First-principles data

Within r2SCAN+rVV10, La8P3NSe4 (R-3m) is found to have a N 2p electron count per atom (filled states) of 4.0, a normalized first moment of the occupied N 2p projected density of states about EF of -2.61 eV, a Se 4p electron count per atom (filled states) of 4.5 and a normalized first moment of the occupied Se 4p projected density of states about EF of -3.96 eV.
monoclinic Mg2Cu2Si (#15) was studied in r2SCAN, where its Cu 3d electron count per atom (filled states) equals 9.8, its normalized first moment of the occupied Cu 3d projected density of states about EF equals -3.83 eV, its Si 3p electron count per atom (filled states) equals 4.0 and its normalized first moment of the occupied Si 3p projected density of states about EF equals -3.71 eV.
PdAuZn (I4mm) was studied in r2SCAN, where its Pd 4d electron count per atom (filled states) equals 9.5, its normalized first moment of the occupied Pd 4d projected density of states about EF equals -2.84 eV, its Au 5d electron count per atom (filled states) equals 9.8, its normalized first moment of the occupied Au 5d projected density of states about EF equals -4.71 eV, its Zn 3d electron count per atom (filled states) equals 10 and its normalized first moment of the occupied Zn 3d projected density of states about EF equals -7.58 eV.
Within r2SCAN+rVV10, monoclinic Ba2SrLaSe4 (#10) is found to have a Ba 5p electron count per atom (filled states) of 6.0, a normalized first moment of the occupied Ba 5p projected density of states about EF of -14.46 eV, a La 5d electron count per atom (filled states) of 2.0, a La 4f electron count per atom (filled states) of 0.2, a normalized first moment of the occupied La 4f projected density of states about EF of -3.18 eV and a Se 4p electron count per atom (filled states) of 5.2.
Within r2SCAN, orthorhombic KHg2 (#74) is found to have a K 3p electron count per atom (filled states) of 6.0, a normalized first moment of the occupied K 3p projected density of states about EF of -15.42 eV, a Hg 5d electron count per atom (filled states) of 10 and a normalized first moment of the occupied Hg 5d projected density of states about EF of -7.50 eV.
orthorhombic Sc3NiSi3 (#62) was studied in r2SCAN, where its Sc 3d electron count per atom (filled states) equals 2.0, its normalized first moment of the occupied Sc 3d projected density of states about EF equals -2.01 eV, its Ni 3d electron count per atom (filled states) equals 8.9, its normalized first moment of the occupied Ni 3d projected density of states about EF equals -2.29 eV, its Si 3p electron count per atom (filled states) equals 3.2 and its normalized first moment of the occupied Si 3p projected density of states about EF equals -3.22 eV.
Within r2SCAN, monoclinic Ba2Pd2Ga (#15) is found to have a Ga 4p electron count per atom (filled states) of 2.6 and a normalized first moment of the occupied Ga 4p projected density of states about EF of -2.00 eV.
orthorhombic Zn3(VO)2(PO4)4 (#42) was studied in r2SCAN, where its O 2p electron count per atom (filled states) equals 5.0 and its oxygen 2p band centre (filled states only, valence band top at zero) equals -2.99 eV.
Within r2SCAN+U, double perovskite Ba2NiMoO6 is found to have an O 2p electron count per atom (filled states) of 5.1 and an oxygen 2p band centre (filled states only, valence band top at zero) of -1.94 eV.
SrV2As2 (I4/mmm) was studied in r2SCAN, where its V 3d electron count per atom (filled states) equals 4.0, its normalized first moment of the occupied V 3d projected density of states about EF equals -1.63 eV, its As 4s electron count per atom (filled states) equals 1.7, its normalized first moment of the occupied As 4s projected density of states about EF equals -11.23 eV, its As 4p electron count per atom (filled states) equals 4.2 and its normalized first moment of the occupied As 4p projected density of states about EF equals -3.27 eV.
Rh2Pd3Pt3 (Pmmm) was studied in r2SCAN, where its Rh 4d electron count per atom (filled states) equals 8.2, its normalized first moment of the occupied Rh 4d projected density of states about EF equals -2.45 eV, its Pd 4d electron count per atom (filled states) equals 9.2, its normalized first moment of the occupied Pd 4d projected density of states about EF equals -3.05 eV, its Pt 5d electron count per atom (filled states) equals 8.9 and its normalized first moment of the occupied Pt 5d projected density of states about EF equals -3.40 eV.
Within r2SCAN, tetragonal Mg2Ir (#140) is found to have an Ir 5d electron count per atom (filled states) of 8.8 and a normalized first moment of the occupied Ir 5d projected density of states about EF of -2.14 eV.
monoclinic Li2Cd5O5 (#12) was studied in r2SCAN, where its Cd 4d electron count per atom (filled states) equals 9.9, its normalized first moment of the occupied Cd 4d projected density of states about EF equals -8.63 eV, its O 2p electron count per atom (filled states) equals 5.3 and its normalized first moment of the occupied O 2p projected density of states about EF equals -3.64 eV.
Within r2SCAN, hexagonal LaFe3Ga2 (#191) is found to have a La 5d electron count per atom (filled states) of 2.5, a normalized first moment of the occupied La 5d projected density of states about EF of -2.47 eV, a La 4f electron count per atom (filled states) of 0.2, a normalized first moment of the occupied La 4f projected density of states about EF of -1.66 eV, a Fe 3d electron count per atom (filled states) of 6.7 and a normalized first moment of the occupied Fe 3d projected density of states about EF of -2.43 eV.
Within r2SCAN, hexagonal BaAg2 (#191) is found to have a Ba 5p electron count per atom (filled states) of 6.0, a normalized first moment of the occupied Ba 5p projected density of states about EF of -14.28 eV, an Ag 4d electron count per atom (filled states) of 9.9 and a normalized first moment of the occupied Ag 4d projected density of states about EF of -4.96 eV.
monoclinic La6Sb3P2Te (#12) was studied in r2SCAN+rVV10, where its La 5d electron count per atom (filled states) equals 2.0, its La 4f electron count per atom (filled states) equals 0.2, its normalized first moment of the occupied La 4f projected density of states about EF equals -1.83 eV, its Sb 5s electron count per atom (filled states) equals 1.5, its normalized first moment of the occupied Sb 5s projected density of states about EF equals -8.83 eV and its Sb 5p electron count per atom (filled states) equals 3.7.
monoclinic ZrV(PO4)2 (#12) was studied in r2SCAN+U, where its Zr 4d electron count per atom (filled states) equals 1.7, its zirconium 4d band centre (filled states only, valence band top at zero) equals -6.90 eV, its V 3d electron count per atom (filled states) equals 3.4, its vanadium 3d band centre (filled states only, valence band top at zero) equals -0.95 eV, its P 3p electron count per atom (filled states) equals 1.0 and its phosphorus 3p band centre (filled states only, valence band top at zero) equals -7.91 eV.
Within r2SCAN, hexagonal TiTaCAs (#187) is found to have a Ti 3d electron count per atom (filled states) of 2.9, a normalized first moment of the occupied Ti 3d projected density of states about EF of -2.75 eV, a Ta 5d electron count per atom (filled states) of 3.9, a C 2p electron count per atom (filled states) of 3.4, a normalized first moment of the occupied C 2p projected density of states about EF of -4.22 eV and an As 4s electron count per atom (filled states) of 1.5.
monoclinic C8H8Br2N2O3 (#9) was studied in r2SCAN+rVV10, where its N 2p electron count per atom (filled states) equals 2.7, its nitrogen 2p band centre (filled states only, valence band top at zero) equals -4.62 eV, its Br 4p electron count per atom (filled states) equals 5.0 and its bromine 4p band centre (filled states only, valence band top at zero) equals -1.55 eV.
triclinic CaPdO(AsO4) (#2) was studied in r2SCAN, where its O 2p electron count per atom (filled states) equals 5.0 and its oxygen 2p band centre (filled states only, valence band top at zero) equals -3.84 eV.
Ac3I2O10 (I4/mmm) was studied in r2SCAN, where its Ac 6d electron count per atom (filled states) equals 1.0, its normalized first moment of the occupied Ac 6d projected density of states about EF equals -4.03 eV, its Ac 5f electron count per atom (filled states) equals 0.4, its normalized first moment of the occupied Ac 5f projected density of states about EF equals -3.52 eV, its I 5p electron count per atom (filled states) equals 2.0 and its normalized first moment of the occupied I 5p projected density of states about EF equals -6.93 eV.
Sc2Co2Ge (C2/c) was studied in r2SCAN, where its Ge 4p electron count per atom (filled states) equals 3.3 and its normalized first moment of the occupied Ge 4p projected density of states about EF equals -3.44 eV.
Within r2SCAN+U, monoclinic K3CuPd2F9 (#12) is found to have a F 2p electron count per atom (filled states) of 5.7 and a fluorine 2p band centre (filled states only, valence band top at zero) of -4.18 eV.
cubic Sr8CaCu4Re3O24 (#221) was studied in r2SCAN+U, where its Cu 3d electron count per atom (filled states) equals 9.1, its copper 3d band centre (filled states only, valence band top at zero) equals -3.69 eV, its Re 5d electron count per atom (filled states) equals 3.8, its rhenium 5d band centre (filled states only, valence band top at zero) equals -5.98 eV, its O 2p electron count per atom (filled states) equals 5.1 and its oxygen 2p band centre (filled states only, valence band top at zero) equals -2.79 eV.